r2SCAN run on HfTiZr4Si4 (No. 83), +2% biaxial strain in the (001) plane finished: density of states within about 0.2 eV of the Fermi level = 0.827 states/eV per atom, energy relative to the unstrained cell = 11.49 meV/atom, mean in-plane stress, positive in tension = 4.755 GPa
rev-vdW-DF2 run on Ga3NAs2 (No. 156), +2.4% biaxial strain in the (10-10) plane, other dimensions held finished: density of states within about 0.2 eV of the Fermi level = 0.103 states/eV per atom